According to derived from AMSET without the carriers' screening of phonons (r²SCAN's bands fitted to HSE06's, with spin-orbit coupling), and from the phonons' Boltzmann equation (r²SCAN+rVV10), CdZn2Te3 (space group Cc) has a figure of merit zT at 300 K and optimal hole doping, with κ_l from first principles of 0.0381.